Computed values

crystal & symmetry & theory & remark & formation energy from the elements [eV per atom] \\
\hline
Mg3HfZr12 & P4/mmm & r2SCAN & - & 0.04 \\
ZrTi4Mn & C2/m & r2SCAN & - & 0.01 \\
C13H20O5 & P21, no. 4 & r2SCAN+rVV10 & - & -0.34 \\
AsTe & Fm-3m, no. 225 & r2SCAN+rVV10 & - & 0.12 \\
Ca5(PO4)3Br & P63/m & r2SCAN & - & -3.10 \\
InRbI2 & C2/c, no. 15 & BLYP & doubtful: it includes the strain energy of another functional's geometry & -1.14 \\
potassium lead chloride & P21/c, no. 14 & PBE & it relaxed far from the starting structure & -1.42 \\
Co6MgAs2P2 & Amm2, no. 38 & r2SCAN & - & -0.33 \\
VRa2Si2O8 & P4bm, no. 100 & r2SCAN+U & - & -3.12 \\
Hf3Te2Se & R32, no. 155 & PET-MAD-S 1.6 (machine-learned potential) & - & -0.89 \\
Fe2Ni & Cmcm & r2SCAN & - & -0.02 \\
Sn2MgCa3 & Ibam, no. 72 & r2SCAN & - & -0.63 \\
Ac3Zn2CoO9 & P-3m1 & r2SCAN+U & - & -2.57 \\
LiAuRb2Se2 & C2/m, no. 12 & WC & - & -0.88 \\
Cs2NpBr8 & C2/m & r2SCAN+rVV10 & - & -1.49 \\
Au3PdCa3 & C2/m, no. 12 & r2SCAN & - & -0.79 \\
Bi2In2AuAg & F222, no. 22 & optB88-vdW & - & -0.02 \\
UCo2N2 & Pmmn, no. 59 & r2SCAN & - & -0.78 \\
WMoC & P-3m1 & PBEsol & - & -0.09 \\
GaAlS2 & P-6m2 & PET-OMAD-S+D3(BJ) (machine-learned potential) & - & -0.82 \\
LiInSeS & I212121 & r2SCAN+rVV10 & doubtful: it includes the strain energy of another functional's geometry & -1.10 \\
SnCuCsF6 & P312, no. 149 & r2SCAN & - & -2.46 \\
Pt4La2Ca3 & P21/c, no. 14 & r2SCAN & - & -1.08 \\
Ba3Gd4O9 & R32 & r2SCAN & - & -3.36 \\
Cu6Ca2As5 & I4/mmm, no. 139 & r2SCAN & - & -0.43 \\
BSF & P-3m1, no. 164 & optB86b-vdW & - & -1.52 \\
CuLa2P2O & C2/m, no. 12 & r2SCAN & - & -1.94 \\
vanadium dioxyfluoride & Pmmn, no. 59 & r2SCAN+rVV10 & - & -2.60 \\
MoCu2O4 & Ibam, no. 72 & r2SCAN+U & - & -1.26 \\
InSeBr & P21/c & r2SCAN+rVV10 & - & -0.85 \\
PtRh2V3 & P4/mmm, no. 123 & RPA@r2SCAN & - & -0.47 \\
AgY2Ge & Amm2, no. 38 & r2SCAN & - & -0.66 \\